crystal  space group  method  result
rhombohedral AsBa2GaPt6  #166  r2SCAN  unscreened plasma frequency 2.28 eV; root-mean-square Fermi velocity 3.09 ×10⁵ m/s; product of resistivity and mean free path 37.1 ×10⁻¹⁶ Ω m²; ħω_p,min 1.21 eV; max. plasma freq. 2.65 eV; resistivity–mean free path product along the best axis 27.6 ×10⁻¹⁶ Ω m²
orthorhombic Ca2GeRh2  #43  r2SCAN  unscreened plasma frequency 2.80 eV; root-mean-square Fermi velocity 3.99 ×10⁵ m/s; product of resistivity and mean free path 26.3 ×10⁻¹⁶ Ω m²; ħω_p,min 2.05 eV; max. plasma freq. 3.82 eV; resistivity–mean free path product along the best axis 15.2 ×10⁻¹⁶ Ω m²
hexagonal BiRh2Te2  #194  r2SCAN+rVV10  unscreened plasma frequency 4.28 eV; root-mean-square Fermi velocity 6.34 ×10⁵ m/s; product of resistivity and mean free path 17.5 ×10⁻¹⁶ Ω m²; ħω_p,min 3.01 eV; max. plasma freq. 4.79 eV; resistivity–mean free path product along the best axis 13.8 ×10⁻¹⁶ Ω m²
hexagonal AlBCaNi3  #191  r2SCAN  unscreened plasma frequency 3.32 eV; root-mean-square Fermi velocity 3.41 ×10⁵ m/s; product of resistivity and mean free path 18.2 ×10⁻¹⁶ Ω m²; ħω_p,min 2.81 eV; max. plasma freq. 4.14 eV; resistivity–mean free path product along the best axis 16.4 ×10⁻¹⁶ Ω m²
TiNb6Pt  Amm2  r2SCAN  unscreened plasma frequency 5.05 eV; root-mean-square Fermi velocity 4.12 ×10⁵ m/s; product of resistivity and mean free path 8.89 ×10⁻¹⁶ Ω m²; ħω_p,min 4.54 eV; max. plasma freq. 5.73 eV; resistivity–mean free path product along the best axis 7.54 ×10⁻¹⁶ Ω m²
tetragonal Fe5Ti4Zn  #123  r2SCAN  unscreened plasma frequency 4.33 eV; root-mean-square Fermi velocity 4.42 ×10⁵ m/s; product of resistivity and mean free path 13.4 ×10⁻¹⁶ Ω m²; transport spin polarization Pt 72 %
cubic AlGeMo6  #200  r2SCAN  unscreened plasma frequency 5.08 eV; root-mean-square Fermi velocity 5.42 ×10⁵ m/s; product of resistivity and mean free path 10.7 ×10⁻¹⁶ Ω m²
hexagonal Bi4Rh6Sr  #187  r2SCAN  unscreened plasma frequency 2.85 eV; root-mean-square Fermi velocity 3.55 ×10⁵ m/s; product of resistivity and mean free path 23.3 ×10⁻¹⁶ Ω m²; ħω_p,min 2.73 eV; max. plasma freq. 3.07 eV; resistivity–mean free path product along the best axis 21.5 ×10⁻¹⁶ Ω m²
tetragonal AlLa15Mg4  #123  r2SCAN  unscreened plasma frequency 2.29 eV; root-mean-square Fermi velocity 2.42 ×10⁵ m/s; product of resistivity and mean free path 24.8 ×10⁻¹⁶ Ω m²; ħω_p,min 2.12 eV; max. plasma freq. 2.38 eV; resistivity–mean free path product along the best axis 23.1 ×10⁻¹⁶ Ω m²
tetragonal FeNiTi2  #123  r2SCAN  unscreened plasma frequency 5.20 eV; root-mean-square Fermi velocity 4.02 ×10⁵ m/s; product of resistivity and mean free path 7.84 ×10⁻¹⁶ Ω m²; ħω_p,min 5.13 eV; max. plasma freq. 5.23 eV; resistivity–mean free path product along the best axis 7.60 ×10⁻¹⁶ Ω m²
monoclinic Ag2CoSc8  #12  r2SCAN  unscreened plasma frequency 1.34 eV; root-mean-square Fermi velocity 1.56 ×10⁵ m/s; product of resistivity and mean free path 47.5 ×10⁻¹⁶ Ω m²; ħω_p,min 1.13 eV; max. plasma freq. 1.44 eV; resistivity–mean free path product along the best axis 41.7 ×10⁻¹⁶ Ω m²
Sr2LaAu6  P6/mmm  r2SCAN  unscreened plasma frequency 4.20 eV; root-mean-square Fermi velocity 5.91 ×10⁵ m/s; product of resistivity and mean free path 17.8 ×10⁻¹⁶ Ω m²; ħω_p,min 3.08 eV; max. plasma freq. 4.65 eV; resistivity–mean free path product along the best axis 15.0 ×10⁻¹⁶ Ω m²
AuCu3-type LaSn3  -  r2SCAN  unscreened plasma frequency 7.19 eV; root-mean-square Fermi velocity 9.39 ×10⁵ m/s; product of resistivity and mean free path 9.71 ×10⁻¹⁶ Ω m²
cubic AuPd4Se8  #216  r2SCAN  unscreened plasma frequency 2.27 eV; root-mean-square Fermi velocity 3.10 ×10⁵ m/s; product of resistivity and mean free path 32.2 ×10⁻¹⁶ Ω m²
Y5ZnAl4  P4/mmm  r2SCAN  unscreened plasma frequency 3.21 eV; root-mean-square Fermi velocity 4.83 ×10⁵ m/s; product of resistivity and mean free path 25.1 ×10⁻¹⁶ Ω m²; ħω_p,min 2.38 eV; max. plasma freq. 3.55 eV; resistivity–mean free path product along the best axis 20.3 ×10⁻¹⁶ Ω m²
orthorhombic GaPd4Sn  #62  r2SCAN  unscreened plasma frequency 4.89 eV; root-mean-square Fermi velocity 6.71 ×10⁵ m/s; product of resistivity and mean free path 14.5 ×10⁻¹⁶ Ω m²; ħω_p,min 4.42 eV; max. plasma freq. 5.38 eV; resistivity–mean free path product along the best axis 11.6 ×10⁻¹⁶ Ω m²